crystal; symmetry; system; functional; result
Cl6Se2Tl; C2/c; -; r2SCAN+rVV10; charge-current spin polarization P_j -99 %
SbSiTe3; R-3; isolated sheet, 4 layers; LDA; valence band maximum below the vacuum level 4.9 eV